Simulation summary

Calculations on CaNi2Si [P63/mmc, hexagonal] with r²SCAN yield a calculated band gap of 0.00 eV.
Calculations on Hg3As2I2 [C2/m] (at 1 GPa) with DFT-LDA yield a cell volume per atom of 28.2 Å³ per atom.
Calculations on AlNbBr8 [Cmcm, orthorhombic] with r2SCAN+rVV10 yield an electric field gradient V_zz at Al of 1.84 ×10²¹ V/m², a η_Q(Al) of 0.91, an absolute value of eQV_zz/h at the aluminum nucleus of 6.51 MHz, an Al NQR frequency ν_NQR (highest line) of 1.75 MHz, an electric field gradient V_zz at Nb of -8.60 ×10²¹ V/m² and a η_Q(Nb) of 0.49.
With r2SCAN+rVV10, we obtain for PtP2S6 [R3] a C11 of 119 GPa, a C12 of 30.6 GPa, a C13 of 5.7 GPa, a C33 of 32.1 GPa, a C44 of 6.1 GPa and a C14 of -0.3 GPa.
Calculations on Cd3OsO6 [Ia-3, cubic] with r²SCAN yield a formation energy of -1.16 eV atom⁻¹.
Calculations on AuSbSe [Pca21, orthorhombic] with AMSET without the carriers' screening of phonons (r2SCAN's bands fitted to HSE06's, with spin-orbit coupling) yield a μ_e (AMSET, 600 K) of 261 cm²/Vs, a maximum n-type power factor at 600 K (AMSET) of 36.0 μW/(cm K²), a Seebeck coefficient calculated with AMSET at 600 K and an electron concentration of 10¹⁹ cm⁻³ of -295 μV K⁻¹, a ZT at optimal n-type doping (T = 600 K, assumed κ_L) of 1.25, an AMSET electron mobility along the second-best axis at 600 K of 214 cm²/Vs and a Fröhlich scattering rate for electrons in the pristine material at 600 K of 20.5 per ps.
With a dielectric-dependent hybrid + SOC, we obtain for YScxIn1−xO3 (x = 0.25)/KTaO3 (substrate: SrTiO3(001)) (remark: this method failed a lab check: barrier for electrons) a ΔE_c (KTaO3 relative to YSc0.25In0.75O3) of -2.020 eV.
Calculations on Fe2AlSi [Pm-3m, cubic] with r²SCAN yield a saturation magnetic polarisation J_s of 0.10 T and a P(E_F) of -59 %.
Calculations on Y3NbO7 [P-1, triclinic] with r2SCAN + SOC yield a valence-band spin-splitting energy of 0.00 meV, a valence-band spin-splitting coefficient α of 0.00 eV Å, a conduction-band spin splitting of 0.00 meV and a spin-splitting coefficient α for conduction electrons of 0.00 eV Å.
Calculations on a neutral vacant H site in C16H12Ag2N8 [P-1, triclinic] (H-rich chemical potentials, position 2i, (x, y, z) = (0.2, 0.92, 0.56)) with r2SCAN+rVV10 yield a formation energy of the unrelaxed defect of 2.22 eV and a total magnetic moment change ΔM of 1 Bohr magnetons.
Calculations on Y3Ni2PdAl3 [P-62m, hexagonal] with r²SCAN yield a formation energy of -0.67 eV atom⁻¹.
Calculations on recoil-free γ-ray resonance absorption by iridium-193 in Y3Ir2PtZn3 [P-62m, hexagonal] with r²SCAN yield an Ir isomer shift δ (vs. Ir metal) of 2.04 mm/s.
With r²SCAN, we obtain for CoNi5 [P4/mmm, tetragonal] (under biaxial strain of +0.5% in the (001) plane) an average DOS within approximately ±0.2 eV of the Fermi level of 1.095 states/eV per atom, a spin polarisation of the electronic states near the Fermi level of -76.55 %, a maximum local spin moment of 1.949 Bohr magnetons, an energy relative to the unstrained structure of 0.406 meV atom⁻¹ and a mean in-plane normal stress in the tension-positive convention of 1.478 GPa.
With r2SCAN, against HSE06's band edges, we obtain for a Nb atom occupying a Cu lattice site in Cu2HgGeTeS3 [Cm, monoclinic] an E_C − E_D of 0.15 eV and a distance of the deepest charge transition level from the closer band edge of 0.15 eV.
With r2SCAN+rVV10 with HSE06 band edges, we obtain for the tetragonal TaP (001)/trirutile ZnSb2O6 (100) interface (remark: this method failed a lab check: a barrier's change between two metals on one substrate) a φ_Bn of -0.528 eV and a φ_Bp of 3.34 eV.
Calculations on Ta5Nb6Sb [Immm, orthorhombic] with r²SCAN yield a width of the photon-energy range with hyperbolic dispersion of 0.00 eV and an average interband dielectric loss factor ε″ over the 800–2500 nm band of 55.